compound & space group & method & remark & result \\
\hline
Hf2Nb2C3N & Pmmm & MS-PBEl & - & volume of the unit cell 93.26 Å³; number of formula units Z 1 \\
TiNb2N3 & I4/mmm & r2SCAN meta-GGA & - & volume of the unit cell 124.4 Å³; number of formula units Z 2; volume per atom 10.36 Å³ \\
BaAgO2 & Cmmm & DFT (PBEsol) & - & volume of the unit cell (Z = 2) 130.2 Å³; volume per atom 16.28 Å³ \\
MoSnPb & Ima2 & DFT (PBEsol) & - & volume of the unit cell (12 atoms) 255.0 Å³ \\
BaSrIn2P2 & Imma & PET-MAD-S 1.6 (machine-learned potential) & - & volume of the unit cell 751.4 Å³; number of formula units Z 4 \\
FeB & Pnma & SevenNet-0 (machine-learned potential) & - & volume of the unit cell 63.82 Å³; number of atoms in the cell 8 \\
MgZr2Ni2 & P4/mbm & r2SCAN meta-GGA & - & volume of the unit cell (Z = 2) 170.9 Å³ \\
Ti4Si2CN & P-3m1 & HSE06 hybrid DFT & - & volume of the unit cell 98.86 Å³; number of atoms in the cell 8 \\
MgV4O5 & P3m1 & r²SCAN+U & - & volume of the unit cell 99.00 Å³; number of atoms in the cell 10 \\
Ti3TaZn2 & P-3m1 & WC & - & volume of the unit cell (Z = 1) 93.87 Å³; volume per atom 15.65 Å³ \\
Cs2Ba2O3 & R-3m & r²SCAN+rVV10 & - & volume of the unit cell (hexagonal axes, 21 atoms) 530.0 Å³ \\
YVO4 & I41/amd & MS2 & - & volume of the unit cell 319.0 Å³; number of atoms in the cell 24 \\
Cr5F12 & P-1 & r2SCAN meta-GGA & - & volume of the unit cell 221.2 Å³; number of atoms in the cell 17; volume per atom 13.01 Å³ \\
Pd3Mg & I4/mmm & r²SCAN-L & - & volume of the unit cell 124.3 Å³; number of atoms in the cell 8 \\
BaAg5Zn2 & Immm & PET-OMat-S (machine-learned potential) & - & volume of the unit cell (16 atoms) 350.5 Å³ \\
Sr3Zr2O7 & I4/mmm & r2SCAN meta-GGA & - & volume of the unit cell (Z = 2) 358.8 Å³; volume per atom 14.95 Å³ \\
NiAs-type PtSn & P63/mmc & DFT (PBEsol) & - & volume of the unit cell 80.10 Å³; number of atoms in the cell 4; volume per atom 20.03 Å³ \\
SrGeS2 & Pm & DFT (PBEsol) & - & volume of the unit cell 89.84 Å³; number of formula units Z 1; volume per atom 22.46 Å³ \\
hcp Cu & P63/mmc & rSCAN & - & volume of the unit cell 22.98 Å³; number of atoms in the cell 2; volume per atom 11.49 Å³ \\
NiCu3 & Pm-3m & DFT (PBEsol) & - & volume of the unit cell 44.11 Å³; number of formula units Z 1 \\
H6B8O15 & Aem2 & r²SCAN+rVV10 & - & volume of the unit cell 795.8 Å³; number of atoms in the cell 116; volume per atom 6.860 Å³ \\
Ca6Sc2N2Bi3Sb & C2 & DFT (PBEsol) & - & volume of the unit cell 678.3 Å³; number of formula units Z 2 \\
Al2TeSe & R3m & PBE+D3 & - & volume of the unit cell (hexagonal axes, 12 atoms) 340.4 Å³; volume per atom 28.37 Å³ \\
Al2TaN3O & Immm & DFT (PBEsol) & - & volume of the unit cell 167.5 Å³; number of formula units Z 2 \\
BaBeAlI7 & P2_1 & r²SCAN+rVV10 & - & volume of the unit cell 866.2 Å³; number of atoms in the cell 20 \\
ordered HgS0.25Se0.75 & Pmm2 & r²SCAN+rVV10 & - & volume of the unit cell 225.0 Å³; number of atoms in the cell 8 \\
Cr2Al9 & P21/c & r2SCAN meta-GGA & - & volume of the unit cell (22 atoms) 334.1 Å³ \\
Li4GeS4 & Pnma & r²SCAN+D3 & - & volume of the unit cell 652.3 Å³; number of formula units Z 4; volume per atom 18.12 Å³ \\
Ag2ClBr & P3m1 & vdW-DF-C09 & - & volume of the unit cell (12 atoms) 334.9 Å³ \\
RbAg3I6 & Cmmm & DFT (PBEsol) & - & volume of the unit cell (20 atoms) 717.4 Å³ \\
HfSiTe & P4/nmm & r2SCAN meta-GGA & - & volume of the unit cell (6 atoms) 138.0 Å³ \\
Mg3Co2Ga & P4/mmm & HSE03 & doubtful: it relaxed to a cell whose proportions differ from the given one's by over 8% & volume of the unit cell (6 atoms) 103.7 Å³; volume per atom 17.29 Å³ \\